Computed values

[MACE-MPA-0 (machine-learned potential)] Ba3NaO6Sb (#167): volume of the unit cell (hexagonal axes) = 1141 Å³, number of atoms in the cell = 66